Calculated properties

Formula & Space group & Functional & Average Bader volume per Sr atom [Å3] & Average Bader volume per Ca atom [Å3] & Average Bader volume per Mg atom [Å3] \\
\hline
Sr2Ca3Mg2 & Cmmm & DFT-r2SCAN & 38.0 & 29.2 & 59.5 \\